Compound  Symmetry  Theory  Remark  Result
YAuZn2Ga  I-4m2  SevenNet-l3i5 (machine-learned potential)  -  cell volume 191.5 Å³; number of atoms in the cell 10
AlSiTe  C2/m  r²SCAN+rVV10  -  cell volume (Z = 4) 325.9 Å³
ordered Hg0.2Mg0.8S  #119  SCAN+rVV10  -  cell volume 458.4 Å³; number of atoms in the cell 20
CoPtFe6  #187  EAM (force field)  not the ground state  cell volume 92.91 Å³; number of formula units Z 1
Be2Si2C3  #160  HSE06  -  cell volume (hexagonal axes, 21 atoms) 188.4 Å³
ScInN2  R-3m  WC  -  cell volume (hexagonal axes, 12 atoms) 144.0 Å³; volume per atom 12.00 Å³
LaRuBN  #129  r²SCAN  -  cell volume 112.1 Å³; number of formula units Z 2; volume per atom 14.01 Å³
4H-SiC  -  PET-OMat-S (machine-learned potential)  -  cell volume (Z = 4) 83.94 Å³
L12 Pd3Pt  -  WC  -  cell volume 58.89 Å³; number of formula units Z 1
Ti2Ag  #139  r²SCAN  -  cell volume (Z = 10) 512.7 Å³; volume per atom 17.09 Å³
RuGa3  #136  r²SCANh  -  cell volume 278.4 Å³; number of formula units Z 4; volume per atom 17.40 Å³
RbK3Ag2Bi2  #6  r²SCAN+rVV10  -  cell volume 285.5 Å³; number of formula units Z 1
KGdO2  R-3m  PET-OMat-S (machine-learned potential)  -  cell volume (hexagonal axes, 12 atoms) 204.6 Å³
Zr3O2  #167  r²SCAN+rVV10  -  cell volume (hexagonal axes) 428.1 Å³; number of formula units Z 6
YScIn2N4  #123  optB86b-vdW  -  cell volume (8 atoms) 103.9 Å³
cubic ZrO2  Fm-3m  LDA  -  cell volume (12 atoms) 127.1 Å³; volume per atom 10.59 Å³
Zr4SeS5Te2  #1  rVV10  -  cell volume 310.9 Å³; number of formula units Z 1
Bi2Te5  C2/m  LDA  -  cell volume (Z = 2) 460.6 Å³
ZrTe  #109  PBEsol  -  cell volume (Z = 4) 186.3 Å³; volume per atom 23.28 Å³
Y3AlN2  #194  rev-vdW-DF2  -  cell volume (12 atoms) 219.1 Å³
K3FeO4  #62  r²SCAN+U  -  cell volume (Z = 4) 537.9 Å³
Pb2AlTaO6  #225  r²SCAN  -  cell volume (40 atoms) 483.2 Å³; volume per atom 12.08 Å³
Zn3GeO5  #3  r²SCAN  -  cell volume (Z = 8) 742.3 Å³
Hf4GeSiN8  #12  SevenNet-l3i5 (machine-learned potential)  -  cell volume 336.5 Å³; number of formula units Z 2
Rb2PdCl3I  #38  HSE06  -  cell volume (Z = 2) 510.3 Å³
Ba5Te3SSe  #8  r²SCAN  -  cell volume 804.6 Å³; number of formula units Z 2
Mg14InBi  #187  r²SCAN  -  cell volume (16 atoms) 366.9 Å³
AuAg5  #189  r²SCAN  -  cell volume (6 atoms) 104.1 Å³
ordered Mg0.5Hg0.25Zn0.25Te  #156  SevenNet-0 (machine-learned potential)  -  cell volume (8 atoms) 270.5 Å³
Tl2CdGeTe4  I-42m  HSEsol  -  cell volume (Z = 2) 493.6 Å³
FeCo3N  R-3m  PBEsol  -  cell volume (hexagonal axes) 150.1 Å³; number of formula units Z 3
face-centered cubic Pd  -  PBEsol  -  cell volume (4 atoms) 58.08 Å³